DFT results

Hg3CdS4 in I-42m, (001) surface, ending in half a plane of Hg over 2 S
functional: r²SCAN+rVV10
tensile surface stress averaged over directions: 0.2 N/m

FeNb4S8 in P63/mmc, (10-10) surface, ending in half a plane of Nb over 2 S, 2 S, FeNb2, 2 S, 2 S, 2 Nb and 2 S
functional: r²SCAN
tensile surface stress averaged over directions: 0.6 N/m

Mg3PdO2(BO3)2 in C2/m, (100) facet, O termination above Mg, O and B
functional: r²SCAN
tensile surface stress averaged over directions: 2.0 N/m

intermetallic FeIr3 in I4/mmm, (112) facet, FeIr3 termination above FeIr3
functional: r²SCAN
tensile surface stress averaged over directions: 3.8 N/m

ThOs2B2 in Fddd, (111) surface, ending in Th over B
functional: r²SCAN
tensile surface stress averaged over directions: 2.5 N/m

BaNbO3 in P63/mmc, (10-10) surface, ending in half a plane of Ba2O2 over 2 O
functional: r²SCAN
remark: The ionisation energy lies outside the usual range, so it may be wrong
tensile surface stress averaged over directions: 0.0 N/m

Ag3O4 (silver oxide) in P21/c, (11-1) facet, O (out of AgO) termination above Ag (out of AgO) and O
functional: r²SCAN
tensile surface stress averaged over directions: 0.5 N/m

Nb7B4C4 in Immm, (011) facet, B termination above B and Nb
functional: r²SCAN
tensile surface stress averaged over directions: 1.3 N/m

SrMg4Ge2 (strontium magnesium germanide) in P42/mnm, (211) facet, Mg termination above MgGe
functional: r²SCAN
tensile surface stress averaged over directions: 0.8 N/m

CaTiTeO6 in P312, (0001) facet, a half layer of Ca termination above 3 O
functional: r²SCAN
tensile surface stress averaged over directions: -1.6 N/m

KGdPdO3 (potassium gadolinium palladium oxide) in C2/m, (100) facet, O termination above GdO
functional: r²SCAN
tensile surface stress averaged over directions: 1.6 N/m

ZrIrSi in Pnma, (100) surface, ending in Zr over Ir
functional: r²SCAN
tensile surface stress averaged over directions: -1.3 N/m

LiInW2O8 (lithium indium tungsten oxide) in C2/c, (010) facet, 4 O termination above In
functional: r²SCAN
tensile surface stress averaged over directions: 0.8 N/m